| Compound | Space group | Functional | Remark | Maximum local moment m_max [μB] | Magnetization [T] | Magnitude of the spin polarization at the Fermi level [%] |
|---|---|---|---|---|---|---|
| PbCo15Mg16Ge16 | I-42m, #121 | DFT-r2SCAN | the magnetic order is undecided | 1.15 | 0.00 | 0.00 |